[r2SCAN+rVV10 shifted to the HSE06 gap] C10H18Cl3EuN2O5 (P-1, No. 2): computed absorption onset relative to the band gap = 0.00 eV, direct absorption edge (α = 10 μm⁻¹) = 5.08 eV, linear absorption coefficient (direct transitions, 589 nm) = 4.1 per μm, η_max of an ideal 0.5 μm thick solar cell (direct transitions only) = 15.4 %
[r2SCAN meta-GGA] Ba2Ga6O11 (Pnnm, No. 58): electron Fröhlich coupling constant = 2.15, electron polaron binding energy E_p = 109 meV, electron-polaron mass m_pol = 0.52 m_e, average LO phonon energy = 49 meV
[r2SCAN meta-GGA] Lu2ScNbO7 (Cmcm): computed minimum direct energy gap = 3.196 eV
[r2SCAN meta-GGA] HfPd7Sb2 (I4/mmm, No. 139): average QTAIM charge of Hf = 1.86 e, average QTAIM charge of Pd = -0.41 e, average QTAIM charge of Sb = 0.52 e
[r2SCAN meta-GGA] Fe2CoAl (Immm, No. 71): shear modulus of elasticity = 93.9 GPa, elastic modulus = 235 GPa, Poisson's ratio (μ) = 0.25, density = 6.92 g/cm³, bulk modulus (K) = 157 GPa, universal anisotropic index = 1.5
[r2SCAN meta-GGA] TiW7 (Im-3m, No. 229), at T = 600 K (remark: metallic, and in good metals electrons carry most of the heat; by r2SCAN, their part is 130 W/(m K) at 300 K; the lattice part leaves out scattering by electrons, so may be too high): κ_ph = 34 W/(m·K), κ_lat without phonon-isotope scattering = 36 W/(m·K), κ_L at 100 nm grain size = 20 W/(m·K), thermal diffusivity due to phonons = 13 mm²/s, C_V/V = 2.58 MJ/(m³ K), heat-capacity-weighted phonon–phonon linewidth in per cent of frequency = 0.25
[r2SCAN+rVV10] Fm-3m Cu(100) on P-4m2 AlGaAs2(001) [zincblende (100)]: minimum distance across the interface d_min = 2.42 angstrom, interfacial dipole shift = 0.17 eV
[r2SCAN meta-GGA] Fe2Pd3Cu (P4/mmm): color coordinate L* = 82, CIE a* = 1, CIELAB b* (+ yellow, − blue) = 1, CIELAB chroma C* = 1
[r2SCAN meta-GGA] PtCuSb4 (P21/c, No. 14): V/N = 22.8 Å3/atom
[r2SCAN meta-GGA] MgThN2 (R-3m, No. 166): bulk elastic modulus = 133 GPa
[r2SCAN meta-GGA] MgCdSn2P4 (I-4): magnetic moment = 0.00 μB per atom
[r2SCAN meta-GGA] zinc-blende ZnSe, uniaxial strain ∥ [110]: +1.5%: density = 5.243 g/cm³, mean nearest-neighbour (NN) spacing = 2.454 angstrom, shortest Zn–neighbor distance in the first coordination shell = 2.454 angstrom, first-shell Zn bond distance (max.) = 2.462 angstrom, mean lateral strain ε_lat = -0.446 %; vs measured: unstrained ZnSe (cubic, F-43m): density = 5.26 g/cm³